Calculated properties

crystal & symmetry & system & theory & remark & result & experiment \\
\hline
IrIn2 & I4/mcm & - & mBEEF & - & density of states within about 0.2 eV of the Fermi level 0.475 states/eV per atom & - \\
Mo$_4$TiNb & Cmmm, #65 & - & r²SCAN & - & density of states within about 0.2 eV of the Fermi level 0.561 states/eV per atom; Drude plasma energy (mean over directions) 6.479 eV; resistivity times mean free path, ρλ (mean over directions) 8.340 10⁻¹⁶ Ω m² & - \\
ordered Hf$_{0.5}$Ti$_{0.5}$Se$_3$ & Pm, #6 & - & rVV10 & - & density of states within about 0.2 eV of the Fermi level 0.217 states/eV per atom & - \\
Ni$_2$Ru$_3$Mo$_5$ & Cm, #8 & pressure: 10 GPa & DFT-LDA & - & density of states within about 0.2 eV of the Fermi level 0.924 states/eV per atom & - \\
CaGe$_3$ & I4/mmm, #139 & (100) slab, 7.6 Å slab & HSE & - & density of states within about 0.2 eV of the Fermi level 0.334 states/eV per atom & - \\
ScHfSn & - & (100) film, about 8 Å thick ({110} on the underlying tetragonal axes), with Ti for the outermost Sc & HSE & - & density of states within about 0.2 eV of the Fermi level 0.430 states/eV per atom; spin polarisation near the Fermi level 37.31 %; largest spin moment on one atom 1.449 μB & - \\
MgYScCo2 & I-4m2 & - & AM05 & - & density of states within about 0.2 eV of the Fermi level 0.596 states/eV per atom & - \\
manganese diselenide & P6$_3$/mmc, #194 & with the lattice vectors of VSe$_2$ & DFT-LDA & - & density of states within about 0.2 eV of the Fermi level 0.773 states/eV per atom; spin polarisation near the Fermi level 61.32 %; largest spin moment on one atom 1.322 μB & unstrained MnSe2 (cubic, Pa-3): ordered moment 5 μB (for Mn, 4.2 K) \\
SnBePbTe$_3$ & Imm2, #44 & - & HSEsol & - & density of states within about 0.2 eV of the Fermi level 0.085 states/eV per atom & - \\
D019 Ti3In & P63/mmc & -1% biaxial strain in the (0001) plane & r²SCAN & - & density of states within about 0.2 eV of the Fermi level 0.869 states/eV per atom; energy relative to the unstrained cell 3.243 meV/atom; mean in-plane stress, positive in tension -2.497 GPa & - \\
Ti4AsInN2 & P-6m2 & on the lattice of Ti4AuInN2 & HSEsol & - & density of states within about 0.2 eV of the Fermi level 0.450 states/eV per atom & - \\
ZnZrY$_2$ & P4mm, #99 & with the lattice vectors of Sc$_2$ZrZn & r2SCAN+SOC & - & density of states within about 0.2 eV of the Fermi level 1.081 states/eV per atom; mean Fermi velocity 2.636 10⁵ m/s & - \\
UAuSn & P63/mmc & (11-20) surface, 5.0 Å film & DFT-LDA & - & density of states within about 0.2 eV of the Fermi level 1.714 states/eV per atom; spin polarisation near the Fermi level 65.23 %; largest spin moment on one atom 2.362 μB & - \\
zinc titanium nitride & I4$_1$/amd, #141 & - & GGA-PBEsol & - & density of states within about 0.2 eV of the Fermi level 0.079 states/eV per atom & - \\
Pd$_7$Ta & I4/mmm, #139 & - & TM & - & density of states within about 0.2 eV of the Fermi level 0.450 states/eV per atom & - \\
Al$_4$RhIr$_2$Ca & R-3m, #166 & (10-10) slab, 6.1 Å slab & GGA-PBEsol & - & density of states within about 0.2 eV of the Fermi level 0.407 states/eV per atom & - \\
RuIrGeSi & Cmmm & - & HSE & - & density of states within about 0.2 eV of the Fermi level 0.230 states/eV per atom & - \\
CaTeSe$_2$ & P4mm, #99 & - & HSE & doubtful: the k-mesh, or the interpolation on it, may be too coarse & density of states within about 0.2 eV of the Fermi level 0.078 states/eV per atom & - \\
InGaNBi & Pm, #6 & - & r²SCAN & - & density of states within about 0.2 eV of the Fermi level 0.177 states/eV per atom & - \\
dinickel silicide & Fm-3m, #225 & (111) slab, 6.1 Å slab & r²SCAN & - & density of states within about 0.2 eV of the Fermi level 0.297 states/eV per atom & - \\
Ir$_5$Rh$_3$ & I-4m2, #119 & with the lattice vectors of Rh$_3$Pt$_5$ & GGA-PBEsol & - & density of states within about 0.2 eV of the Fermi level 1.111 states/eV per atom & - \\
ordered Ti$_{1.5}$Zr$_{0.5}$CAs & P3m1, #156 & - & GGA-PBEsol & doubtful: the average over energy may be far from the value at the Fermi level itself, and can even change the other way & density of states within about 0.2 eV of the Fermi level 0.600 states/eV per atom & - \\
AgPd$_5$ & C2/m, #12 & -2% (001) biaxial strain & GGA-PBEsol & - & density of states within about 0.2 eV of the Fermi level 1.630 states/eV per atom; energy relative to the unstrained cell 12.41 meV/atom; mean in-plane stress, positive in tension -7.209 GPa & - \\
Pt & Fm-3m & +3% uniaxial strain along [111] & HSE & - & density of states within about 0.2 eV of the Fermi level 1.281 states/eV per atom; mean Fermi velocity 5.453 10⁵ m/s & - \\
WMoO4 & Cmmm & -2.25% uniaxial strain along [001], other dimensions held & TPSS & - & density of states within about 0.2 eV of the Fermi level 0.257 states/eV per atom & - \\
Ta2B & R3m & on the lattice of Zr2B & SCAN & - & density of states within about 0.2 eV of the Fermi level 0.876 states/eV per atom & - \\
L12 CrPt3 & Pm-3m & +0.75% biaxial strain in the (110) plane & r²SCAN & - & density of states within about 0.2 eV of the Fermi level 1.263 states/eV per atom; mean Fermi velocity 3.082 10⁵ m/s; spin polarisation near the Fermi level 50.14 %; largest spin moment on one atom 3.202 μB; energy relative to the unstrained cell 1.958 meV/atom; mean in-plane stress, positive in tension 2.833 GPa & unstrained CrPt3 (Pm-3m): ordered moment 2.22 μB (for Cr, 300 K, ordered alloy) \\
Zr$_3$Mg & Pmm2, #25 & - & MS1 & doubtful: the average over energy may be far from the value at the Fermi level itself, and can even change the other way & density of states within about 0.2 eV of the Fermi level 1.103 states/eV per atom & - \\
InZr$_5$ & Cmmm, #65 & - & r2SCAN+D3(BJ) & - & density of states within about 0.2 eV of the Fermi level 1.108 states/eV per atom & - \\
NiRh$_2$Mo$_3$ & P-6m2, #187 & - & GGA-PBEsol & - & density of states within about 0.2 eV of the Fermi level 0.927 states/eV per atom; shear modulus (Hill average) 92.94 GPa; Young's modulus (Hill average) 250.7 GPa; elastic constant C11 377.9 GPa; elastic constant C12 268.7 GPa; elastic constant C13 174.2 GPa & - \\
GaZnNb & P4/nmm, #129 & (100) slab, 3.7 Å slab & r2SCAN+SOC & doubtful & density of states within about 0.2 eV of the Fermi level 0.644 states/eV per atom & - \\
V$_3$HfSi$_2$C$_2$ & P3m1, #156 & - & GGA-PBEsol & - & density of states within about 0.2 eV of the Fermi level 0.531 states/eV per atom; shear modulus (Hill average) 113.0 GPa; Young's modulus (Hill average) 286.1 GPa; elastic constant C11 299.1 GPa; elastic constant C12 135.5 GPa; elastic constant C13 159.4 GPa & - \\